## GeTi3 (I-4)
r2SCAN results
unit cell volume: 535.7 Å³
number of atoms in the cell: 32
volume per atom: 16.74 Å³

## barium zirconate (I4/mcm)
HSE06 results
volume of the conventional unit cell (20 atoms): 294.6 Å³
volume per atom: 14.73 Å³

## F8Mn3 (Cmmm)
r2SCAN+U results
unit cell volume: 317.2 Å³
number of formula units Z: 2
volume per atom: 14.42 Å³

## MgPbSeTe (P3m1)
PET-MAD-S 1.6 (machine-learned potential) results
cell volume V (Z = 1): 146.6 Å³

## CsGeIO6 (P312)
LAK results
volume of the unit cell: 151.3 Å³
number of formula units Z: 1

## Cd2HgMgSe4 (Amm2)
PET-OMat-S+D3(BJ) (machine-learned potential) results
volume of the unit cell: 450.5 Å³
number of formula units Z: 2

## Ge2NbTa2Zr (P4mm)
r2SCAN results
volume of the conventional unit cell: 107.5 Å³
number of formula units Z: 1

## HfZrO4 (Pmma)
HSE06 results
unit cell volume: 169.6 Å³
number of atoms in the cell: 12